First-principles data

Within r2SCAN+rVV10 with HSE06 band edges, interstitial H in 1T-ZrS2 (defect formation energy minimized over growth conditions) (remark: further charges may be stable) is found to have a defect formation energy at the valence band maximum (q = +1) of -0.05 eV and a defect formation energy at the valence band maximum (q = -1) of 3.07 eV.

Within r2SCAN with HSE06 band edges, a Ga monovacancy in CuCdGaS3 [Cm] (defect formation energy minimized over growth conditions) (remark: further charges may be stable) is found to have a defect formation energy at the valence band maximum (q = +1) of 2.27 eV, a defect formation energy at the valence band maximum (q = -1) of 2.29 eV, a defect formation energy at the valence band maximum (q = -2) of 2.82 eV and a defect formation energy at the valence band maximum (q = -3) of 4.22 eV.

Within r2SCAN with HSE06 band edges, a Mo monovacancy in Nb2MoO8 [P1] (defect formation energy minimized over growth conditions) is found to have a defect formation energy at the valence band maximum (q = +2) of 4.82 eV, a defect formation energy at the valence band maximum (q = +1) of 5.20 eV, a defect formation energy at the valence band maximum (q = -1) of 8.63 eV, a defect formation energy at the valence band maximum (q = -2) of 10.37 eV, a defect formation energy at the valence band maximum (q = -3) of 13.46 eV and a defect formation energy at the valence band maximum (q = -5) of 18.88 eV.

A Li-for-Mg substitution in beta-Mg2Si (defect formation energy minimized over growth conditions) was studied in r2SCAN with HSE06 band edges, where its defect formation energy at the valence band maximum (q = 0) equals 0.47 eV and its defect formation energy at the valence band maximum (q = -1) equals 0.49 eV.

A F-for-S substitution in Ag4HgGe2S7 [Cc] (Wyck. 4a, frac. coords. 0.39 0.19 0.61, most defect-favoring growth limit) was studied in r2SCAN with HSE06 band edges, where its defect formation energy at the valence band maximum (q = +1) equals -0.40 eV and its defect formation energy at the valence band maximum (q = -1) equals 2.51 eV.

Within r2SCAN with HSE06 band edges, Cl on O's site in B-Ta2O5 [C2/c] (site 4e at 0 0.1 0.25, in the growth that favours it most) (remark: further charges may be stable) is found to have a defect formation energy at the valence band maximum (q = +1) of -2.43 eV and a defect formation energy at the valence band maximum (q = 0) of 1.85 eV.

Within r2SCAN with HSE06 band edges, Zn on Si's site in Ag2ZnSiS4 [Pc] (in the growth that favours it most) is found to have a defect formation energy at the valence band maximum (q = 0) of 2.26 eV and a defect formation energy at the valence band maximum (q = -2) of 4.07 eV.